Task: estimate the r2SCAN result for Hf₂ZrSi₂ [P4/mbm].
Answer: elastic constant (C11) 305 GPa, elastic constant (C12) 59.0 GPa, elastic constant (C13) 96.0 GPa, elastic constant (C33) 200 GPa, elastic constant (C44) 117 GPa and elastic constant (C66) 93.2 GPa

Task: estimate the mBEEF result for 1T-HfS2 [P-3m1] (+0.75% biaxial strain in the (0001) plane).
Answer: theoretical smallest direct gap 2.242 eV

Q: What does HSE06 give for Li on Ga's site in β-Ga2O3 [C2/m]?
A: The transition level above valence band (+1/0) is 1.05 eV, the transition level below conduction band (+1/0) is 3.13 eV, the transition level above valence band (0/-1) is 1.34 eV, the transition level below conduction band (0/-1) is 2.84 eV, the transition level above valence band (-1/-2) is 1.61 eV and the transition level below conduction band (-1/-2) is 2.57 eV.

Q: What does r2SCAN give for RbSr₂BiO₅ [Immm]?
A: The energy above hull is 0.0 meV/atom, the cohesive energy is 4.43 eV/atom, the density is 5.88 g/cm³ and the formation energy with spin-orbit coupling is -2.061 eV/atom.

Q: What does r2SCAN give for Sc₂Mg₂Zn₁₅ [R-3m]?
A: The states at the Fermi level is 0.27 per eV per atom.

Q: What does r2SCAN+SOC give for holes in La3TiP5 [P63/mcm] (remark: The undoped crystal's own electrons and holes change the coefficient by 10 μV/K or more up to 10²¹ per cm³ at 300 K, up to 10²¹ at 600 K and up to 10²¹ at 900 K, and the second set's often at heavier doping and lower temperature too. Those values hang on the overlap, and on giving electrons and holes the same relaxation time. r2SCAN can close a real gap. HSE06 gives these bands no gap)?
A: The Seebeck coefficient at 600 K (doping 1e+18 per cm³) is 20 μV/K, the Seebeck coefficient at 600 K (doping 1e+19 per cm³) is 19 μV/K, the Seebeck coefficient at 600 K (doping 1e+20 per cm³) is 19 μV/K and the Seebeck coefficient at 600 K (doping 1e+21 per cm³) is 12 μV/K.

Q: What does HSE06 give for Sr₃AgO₄ [P4/mmm]?
A: The sizes of the largest moments within atomic spheres (O) is 0.46 μB and the sizes of the largest moments within atomic spheres (Ag) is 0.32 μB.

Task: estimate the HSE06 result for Mg3ZnO4 [R-3m].
Answer: theoretical band gap 5.19 eV

Q: What does r2SCAN give for Zr₂Cr₃Ru [Cmcm]?
A: The quadrupole coupling size (Ru) is 68.1 MHz and the highest NQR line (Ru) is 19.3 MHz.

Task: estimate the r2SCAN result for ordered ZnSe₀.₂S₀.₈ [P3m1].
Answer: volume 20.2 Å³/atom

Task: estimate the r2SCAN result for YPd₆O₈ [Fm-3m].
Answer: states at the Fermi level per eV per atom of its element (Y 4d) 0.075, states at the Fermi level per eV per atom of its element (Pd 4d) 0.99 and states at the Fermi level per eV per atom of its element (O 2p) 0.35

Q: What does LDA give for SnTaNbO₆ [Cm] (+0.5% (001) biaxial strain)?
A: The energy relative to the unstrained cell is 0.492 meV/atom and the mean in-plane stress, positive in tension is 1.123 GPa.

Q: What does r2SCAN give for Ni₂CuGe₄ [R-3m]?
A: The unscreened plasma energy of free electrons is 6.12 eV, the least unscreened plasma energy over polarisations is 4.55 eV, the lowest plasmon is 17.70 eV, the plasmonic quality −ε1/ε2 at 633 nm is 0.25, the sunlight absorbed by an opaque piece is 34 % and the daylight through a 10 nm film is 21 %.

Task: estimate the AMSET in r2SCAN with spin-orbit coupling result for alpha-silver gallate [R-3m] (temperature: 300, carriers: electrons, doping: 19).
Answer: mobility of electrons at 300 K by AMSET 200 cm²/(V s), Seebeck coefficient with 10¹⁹ electrons per cm³ at 300 K by AMSET -161 μV/K and peak power factor with electrons at 300 K by AMSET 5.0 μW/(cm K²)

Task: estimate the r2SCAN result for NaCaI₃ [R3c].
Answer: electronic permittivity by r2SCAN 3.34

Task: estimate the r2SCAN+rVV10 with HSE06 band edges result for an Er-for-Sr substitution (Er_Sr) in ordered SrSe₀.₂₅S₀.₇₅ [C2/m] (crystallographic site 4i, (x, y, z) = (0.37, 0, 0.13)) (remark: 4f levels left out).
Answer: transition level above valence band (+1/0) 3.22 eV and transition level below conduction band (+1/0) 0.05 eV

Q: What does r2SCAN+rVV10 give for KTlGeSeS₂ [P-1]?
A: The hole mass (at 11° from a) is 0.58 m_e, the hole mass (at 25° from b) is 1.8 m_e and the hole mass (at 18° from the normal to the ab plane) is 3.3 m_e.

Q: What does r2SCAN give for Na3Ce2PrS6 [C2/m]?
A: The electron mass (normal to the ab plane) is 1.1 m_e, the electron mass (along a) is 1.5 m_e and the electron mass (along b) is 1.5 m_e.

Task: estimate the r2SCAN+U result for β-cobalt tetraborate (temperature: 300 K).
Answer: cubic forces at classical thermal displacements percent of harmonic 10, four phonon percent of heat carrying phonons scattering 4 and tunnelling percent of conductivity 3

Task: estimate the r2SCAN result for TiFe₄Ga₃ [Pmmm].
Answer: width of hyperbolic range 0.00 eV and mean interband ε2 from 800 to 2500 nm 45

Task: estimate the PET-OMAD-S (machine-learned potential) result for a neutral N monovacancy (V_N) in Mg₆In₂N [P4/mmm] (36-atom host supercell, chemical potentials taken from the elemental phases).
Answer: formation energy 1.66 eV

Q: What does r2SCAN+U give for AcAl₂CrO₆ [C2/c]?
A: The formation energy is -3.25 eV/atom.

Task: estimate the r2SCAN result for LiMn2 [I4/mmm].
Answer: net magnetic moment 0.00 μB/atom

Task: estimate the r2SCAN result for Ca₂Cu₃Ga₄ [Fmmm].
Answer: quadrupole coupling size (Ga) 24.0 MHz and highest NQR line (Ga) 12.0 MHz

Task: estimate the r2SCAN on a learned potential's paths result for La migration by the vacancy mechanism in La3Si2O8Cl [C2/c] (charge: 3, path: the easiest that leads in all three directions).
Answer: migration barrier in all three directions 2.80 eV

Q: What does r2SCAN give for Pd₂NiSi [Cmcm]?
A: The quadrupole coupling size (Ni) is 16.4 MHz, the highest NQR line (Ni) is 8.92 MHz, the field gradient Vzz (Si) is 2.74 ×10²¹ V/m² and the field gradient's asymmetry (Si) is 0.69.

Q: What does HSE06+SOC give for electron transport in CsCa(N₃)₃·H₂O [P-1]?
A: The Seebeck coefficient at 600 K (doping 1e+18 per cm³) is -694 μV/K, the Seebeck coefficient at 600 K (doping 1e+19 per cm³) is -495 μV/K, the Seebeck coefficient at 600 K (doping 1e+20 per cm³) is -296 μV/K and the Seebeck coefficient at 600 K (doping 1e+21 per cm³) is -98 μV/K.

Task: estimate the r2SCAN result for HfZr₅P₆ [C2/m].
Answer: reflectance (450 nm) 40 %, reflectance (550 nm) 36 %, reflectance (633 nm) 39 % and reflectance (650 nm) 42 %

Q: What does r2SCAN give for PbGe(PO₄)₂ [C2/c]?
A: The rms displacement at 298 K (Pb, a) is 0.099 Å, the rms displacement at 298 K (Pb, b) is 0.105 Å, the rms displacement at 298 K (Pb, c) is 0.137 Å, the rms displacement at 298 K (Ge, a) is 0.069 Å, the rms displacement at 298 K (Ge, b) is 0.060 Å and the rms displacement at 298 K (Ge, c) is 0.064 Å.

Q: What does r2SCAN give for ScPd₃Au₄ [Immm]?
A: The nearest neighbours (Sc–Pd) is 2.81 Å, the nearest neighbours (Pd–Au) is 2.82 Å and the nearest neighbours (Au–Au) is 2.84 Å.

Q: What does r2SCAN give for YAg₃ [Pm-3n]?
A: The colour CIELAB (L*) is 84, the colour CIELAB (a*) is 0.00, the colour CIELAB (b*) is 6 and the colour CIELAB (C*) is 6.

Task: estimate the r2SCAN result for LaAcNpN4 [I4mm].
Answer: hole mass (in the ab plane) 1.3 m_e and hole mass (along c) 2.9 m_e